Computed values

Task: estimate the r2SCAN meta-GGA result for CsO<sub>3</sub>Br (R3m).
Answer: lowest zone-center optical phonon frequency (negative if imaginary) 77.63 1/cm